* Ga2Sn2Bi (space group P4/mbm): r²SCAN+rVV10 energy above the hull (EAH) 160 meV atom⁻¹, atomization energy per atom 2.95 eV atom⁻¹, DOS(EF) 0.43 per eV per atom, band value of the electronic specific heat coefficient 5.10 mJ/(mol K²), crystallographic density Dx 7.92 g/cm^3, energy of formation including the spin-orbit interaction 0.156 eV atom⁻¹
* Au8Ga (space group I4/mmm): DFT-r2SCAN energy above the hull (EAH) 36 meV atom⁻¹, atomization energy per atom 3.37 eV atom⁻¹, DOS(EF) 0.30 per eV per atom, band value of the electronic specific heat coefficient 6.39 mJ/(mol K²), crystallographic density Dx 17.5 g/cm^3, energy of formation including the spin-orbit interaction -0.017 eV atom⁻¹
* La3NiCu (space group C2/m): DFT-r2SCAN energy above the hull (EAH) 47 meV atom⁻¹, atomization energy per atom 4.22 eV atom⁻¹, DOS(EF) 0.95 per eV per atom, band value of the electronic specific heat coefficient 11.25 mJ/(mol K²), crystallographic density Dx 6.61 g/cm^3
* Ca3Ni6PdPt2 (space group R-3m): DFT-r2SCAN energy above the hull (EAH) 112 meV atom⁻¹, atomization energy per atom 4.47 eV atom⁻¹, DOS(EF) 0.58 per eV per atom, band value of the electronic specific heat coefficient 16.6 mJ/(mol K²), crystallographic density Dx 8.55 g/cm^3, energy of formation including the spin-orbit interaction -0.327 eV atom⁻¹
* Y2Ti2O5Te2 (space group I4/mmm): r²SCAN+rVV10 energy above the hull (EAH) 56 meV atom⁻¹, atomization energy per atom 6.39 eV atom⁻¹, DOS(EF) 0.17 per eV per atom, band value of the electronic specific heat coefficient 4.4 mJ/(mol K²), crystallographic density Dx 5.14 g/cm^3, energy of formation including the spin-orbit interaction -2.955 eV atom⁻¹
* CrAu5 (space group Cmmm): DFT-r2SCAN energy above the hull (EAH) 10 meV atom⁻¹, atomization energy per atom 3.49 eV atom⁻¹, DOS(EF) 0.25 per eV per atom, band value of the electronic specific heat coefficient 3.48 mJ/(mol K²), crystallographic density Dx 16.69 g/cm^3, energy of formation including the spin-orbit interaction -0.064 eV atom⁻¹
* Cs3Ag2PuBr9 (space group P-3m1): r²SCAN+U energy above the hull (EAH) 13 meV atom⁻¹, DOS(EF) 0.36 per eV per atom, band value of the electronic specific heat coefficient 12.8 mJ/(mol K²), crystallographic density Dx 4.92 g/cm^3, density of states at the Fermi energy including spin-orbit interaction 0.42 per eV per atom
* Sr2Cu4AgGe3 (space group P-4m2): DFT-r2SCAN energy above the hull (EAH) 63 meV atom⁻¹, atomization energy per atom 3.67 eV atom⁻¹, DOS(EF) 0.36 per eV per atom, band value of the electronic specific heat coefficient 8.6 mJ/(mol K²), crystallographic density Dx 6.69 g/cm^3
* Ca4ScSn3 (space group I4/mcm): DFT-r2SCAN energy above the hull (EAH) 0.0 meV atom⁻¹, atomization energy per atom 3.55 eV atom⁻¹, DOS(EF) 0.18 per eV per atom, band value of the electronic specific heat coefficient 3.44 mJ/(mol K²), crystallographic density Dx 3.99 g/cm^3, energy of formation including the spin-orbit interaction -0.781 eV atom⁻¹
* NiZr2Se4 (space group Cm): DFT-r2SCAN energy above the hull (EAH) 27 meV atom⁻¹, atomization energy per atom 5.06 eV atom⁻¹, DOS(EF) 0.04 per eV per atom, band value of the electronic specific heat coefficient 0.56 mJ/(mol K²), crystallographic density Dx 6.02 g/cm^3
* Mg3TiAu12 (space group P4/mmm): DFT-r2SCAN energy above the hull (EAH) 70 meV atom⁻¹, atomization energy per atom 3.51 eV atom⁻¹, DOS(EF) 0.45 per eV per atom, band value of the electronic specific heat coefficient 17.0 mJ/(mol K²), crystallographic density Dx 14.86 g/cm^3, energy of formation including the spin-orbit interaction -0.344 eV atom⁻¹
* DyRhSn (space group P-62m): DFT-r2SCAN (remark: 4f levels left out) energy above the hull (EAH) 0.0 meV atom⁻¹, DOS(EF) 0.58 per eV per atom, band value of the electronic specific heat coefficient 4.11 mJ/(mol K²), crystallographic density Dx 10.24 g/cm^3, energy of formation including the spin-orbit interaction -0.972 eV atom⁻¹
* La2MnPt4Ga3 (space group P-4m2): DFT-r2SCAN energy above the hull (EAH) 25 meV atom⁻¹, atomization energy per atom 5.24 eV atom⁻¹, DOS(EF) 0.64 per eV per atom, band value of the electronic specific heat coefficient 15.0 mJ/(mol K²), crystallographic density Dx 11.26 g/cm^3, energy of formation including the spin-orbit interaction -0.996 eV atom⁻¹
* Pd6Cu5S (space group Immm): DFT-r2SCAN energy above the hull (EAH) 59 meV atom⁻¹, atomization energy per atom 4.04 eV atom⁻¹, DOS(EF) 0.35 per eV per atom, band value of the electronic specific heat coefficient 9.8 mJ/(mol K²), crystallographic density Dx 10.18 g/cm^3
* Ba3IrIn (space group P2_1/c): DFT-r2SCAN energy above the hull (EAH) 56 meV atom⁻¹, atomization energy per atom 3.46 eV atom⁻¹, DOS(EF) 0.81 per eV per atom, band value of the electronic specific heat coefficient 9.55 mJ/(mol K²), crystallographic density Dx 6.06 g/cm^3, energy of formation including the spin-orbit interaction -0.328 eV atom⁻¹
* PtAgAu2 (space group P4/mmm): DFT-r2SCAN energy above the hull (EAH) 38 meV atom⁻¹, atomization energy per atom 3.86 eV atom⁻¹, DOS(EF) 0.39 per eV per atom, band value of the electronic specific heat coefficient 3.64 mJ/(mol K²), crystallographic density Dx 17.24 g/cm^3, energy of formation including the spin-orbit interaction -0.014 eV atom⁻¹
* Pd2AgAl8 (space group C2/m): DFT-r2SCAN energy above the hull (EAH) 54 meV atom⁻¹, atomization energy per atom 3.94 eV atom⁻¹, DOS(EF) 0.20 per eV per atom, band value of the electronic specific heat coefficient 5.2 mJ/(mol K²), crystallographic density Dx 5.06 g/cm^3
* Zr6In2H (space group Fm-3m): DFT-r2SCAN energy above the hull (EAH) 0.0 meV atom⁻¹, atomization energy per atom 4.96 eV atom⁻¹, DOS(EF) 0.43 per eV per atom, band value of the electronic specific heat coefficient 9.09 mJ/(mol K²), crystallographic density Dx 7.19 g/cm^3
* La5BiTe5 (space group C2/m): r²SCAN+rVV10 energy above the hull (EAH) 30 meV atom⁻¹, atomization energy per atom 5.03 eV atom⁻¹, DOS(EF) 0.38 per eV per atom, band value of the electronic specific heat coefficient 9.8 mJ/(mol K²), crystallographic density Dx 6.29 g/cm^3, energy of formation including the spin-orbit interaction -1.735 eV atom⁻¹
* YNiGe (space group Imm2): DFT-r2SCAN energy above the hull (EAH) 8 meV atom⁻¹, atomization energy per atom 5.04 eV atom⁻¹, DOS(EF) 0.42 per eV per atom, band value of the electronic specific heat coefficient 2.97 mJ/(mol K²), crystallographic density Dx 6.90 g/cm^3
* Pd7AuAs2 (space group I4/mmm): DFT-r2SCAN energy above the hull (EAH) 30 meV atom⁻¹, atomization energy per atom 4.07 eV atom⁻¹, DOS(EF) 0.51 per eV per atom, band value of the electronic specific heat coefficient 11.9 mJ/(mol K²), crystallographic density Dx 11.17 g/cm^3, energy of formation including the spin-orbit interaction -0.286 eV atom⁻¹
* BaPtInSn2 (space group Imm2): DFT-r2SCAN energy above the hull (EAH) 1 meV atom⁻¹, atomization energy per atom 4.06 eV atom⁻¹, DOS(EF) 0.41 per eV per atom, band value of the electronic specific heat coefficient 4.90 mJ/(mol K²), crystallographic density Dx 8.39 g/cm^3, energy of formation including the spin-orbit interaction -0.723 eV atom⁻¹
* La2Rh3CuP4 (space group P-4m2): DFT-r2SCAN energy above the hull (EAH) 16 meV atom⁻¹, atomization energy per atom 5.29 eV atom⁻¹, DOS(EF) 0.42 per eV per atom, band value of the electronic specific heat coefficient 10.0 mJ/(mol K²), crystallographic density Dx 7.56 g/cm^3
* ZrCo2B2 (space group I4/mmm): DFT-r2SCAN energy above the hull (EAH) 25 meV atom⁻¹, atomization energy per atom 6.12 eV atom⁻¹, DOS(EF) 0.34 per eV per atom, band value of the electronic specific heat coefficient 4.00 mJ/(mol K²), crystallographic density Dx 7.50 g/cm^3